r2SCAN predicts that AlPt6Fe (P4/mmm) has a n(Fe 3d) per atom summed over filled states of 6.3, a centroid of the occupied Fe 3d PDOS (E_F = 0) of -4.20 eV, a n(Pt 5d) per atom summed over filled states of 9.0, a centroid of the occupied Pt 5d PDOS (E_F = 0) of -3.66 eV, a n(Al 3p) per atom summed over filled states of 2.1 and a centroid of the occupied Al 3p PDOS (E_F = 0) of -5.09 eV.
r2SCAN predicts that Ag2TeO4 (silver(I) tellurate) (C2/m) has a n(Ag 4d) per atom summed over filled states of 9.8, a centroid of the occupied Ag 4d PDOS (E_F = 0) of -2.42 eV, a n(Te 5s) per atom summed over filled states of 0.8, a centroid of the occupied Te 5s PDOS (E_F = 0) of -10.88 eV, a n(Te 5p) per atom summed over filled states of 1.3 and a centroid of the occupied Te 5p PDOS (E_F = 0) of -6.75 eV.
r2SCAN predicts that Ga2Pd6B (Fm-3m) has a n(Pd 4d) per atom summed over filled states of 9.2, a centroid of the occupied Pd 4d PDOS (E_F = 0) of -3.65 eV, a n(Ga 4s) per atom summed over filled states of 1.2, a centroid of the occupied Ga 4s PDOS (E_F = 0) of -6.89 eV, a n(Ga 4p) per atom summed over filled states of 1.9 and a centroid of the occupied Ga 4p PDOS (E_F = 0) of -4.14 eV.
r2SCAN gives HfZr3Ni2 (Fmm2) a n(Hf 5d) per atom summed over filled states of 3.1, a centroid of the occupied Hf 5d PDOS (E_F = 0) of -1.70 eV, a n(Zr 4d) per atom summed over filled states of 3.2, a centroid of the occupied Zr 4d PDOS (E_F = 0) of -1.60 eV, a n(Ni 3d) per atom summed over filled states of 8.8 and a centroid of the occupied Ni 3d PDOS (E_F = 0) of -2.36 eV.
r2SCAN+rVV10 gives Nb4CuSe8 (C2/m) a n(Cu 3d) per atom summed over filled states of 9.7, a centroid of the occupied Cu 3d PDOS (E_F = 0) of -2.59 eV, a n(Nb 4d) per atom summed over filled states of 4.1, a centroid of the occupied Nb 4d PDOS (E_F = 0) of -2.69 eV, a n(Se 4p) per atom summed over filled states of 4.4 and a centroid of the occupied Se 4p PDOS (E_F = 0) of -3.31 eV.
r2SCAN+rVV10 predicts that N2S3O2 (C2/c) has a n(N 2p) per atom summed over filled states of 3.6, an occupied N 2p band center relative to the valence band maximum of -4.37 eV, a n(S 3p) per atom summed over filled states of 2.8, an occupied S 3p band center relative to the valence band maximum of -5.05 eV, a n(O 2p) per atom summed over filled states of 4.7 and an occupied O 2p band center relative to the valence band maximum of -4.08 eV.
r2SCAN gives Zr8C3ON4 (R-3m) a n(Zr 4d) per atom summed over filled states of 2.6, a centroid of the occupied Zr 4d PDOS (E_F = 0) of -4.05 eV, a n(C 2p) per atom summed over filled states of 3.3, a centroid of the occupied C 2p PDOS (E_F = 0) of -3.59 eV, a n(O 2p) per atom summed over filled states of 4.9 and a centroid of the occupied O 2p PDOS (E_F = 0) of -6.76 eV.
r2SCAN gives Ti3GeO (Cmcm) a n(O 2p) per atom summed over filled states of 4.9 and a centroid of the occupied O 2p PDOS (E_F = 0) of -7.51 eV.